Simulation summary

Formula & Space group & Case & experiment & Method & Result \\
\hline
zinc-blende InAs & #216 & +1% uniaxial strain along [001] & unstrained InAs (F-43m): band gap 0.35 eV (bulk) & PBE+D3 & computed band gap 0.00 eV \\
Ga$_{2}$Te$_{2}$ClI & #10 & ultrathin sheet, 1 layer & - & PBE+D3(BJ) & cleavage energy 0.25 J/m² \\